DFT results

Calculations on Hf6In2N in P-3m1 with DFT-r2SCAN yield a Hf-5d N(EF) per eV per Hf atom of 0.79, an In-5s N(EF) per eV per In atom of 0.019, an In-5p N(EF) per eV per In atom of 0.19 and a N-2p N(EF) per eV per N atom of 0.077.
Calculations on Ni2PdTe3 in P21/m with r²SCAN+rVV10 yield an average atomic basin volume of nickel from Bader analysis of 12.4 Å^3, an average atomic basin volume of palladium from Bader analysis of 16.9 Å^3 and an average atomic basin volume of tellurium from Bader analysis of 28.7 Å^3.